Crystal; Space group; Functional; Result
MoCu₄Ni₃; Pmm2; PET-OMat-S (machine-learned potential); "conventional cell volume 96.00 Å³; number of atoms in the cell 8; volume per atom 12.00 Å³"
K4MgCr2F11; C2/c; r2SCAN+U; "conventional cell volume (72 atoms) 1061 Å³; volume per atom 14.74 Å³"
beta-brass (CuZn); Pm-3m; LDA; conventional cell volume (2 atoms) 23.57 Å³
ScV₂O₆; Cm; r2SCAN+U; "conventional cell volume 202.0 Å³; number of atoms in the cell 18"
ZrTa₂; Fd-3m; PET-MAD-S 1.6 (machine-learned potential); "conventional cell volume (Z = 8) 490.0 Å³; volume per atom 20.42 Å³"
V4Pd; I4/mmm; PET-MAD-S 1.6 (machine-learned potential); conventional cell volume (10 atoms) 136.1 Å³
Sr₃CrN₃; Cmcm; r2SCAN; "conventional cell volume 509.9 Å³; number of atoms in the cell 28"
TbRu2Si2; I4/mmm; PBE; conventional cell volume (10 atoms) 168.1 Å³